Formula & Space group & Functional & Formation energy [eV per atom] \\
\hline
trigonal Cd1 O2 S2 Sr2 Zn1 & P3m1 & DFT (r2SCAN) & -1.98 \\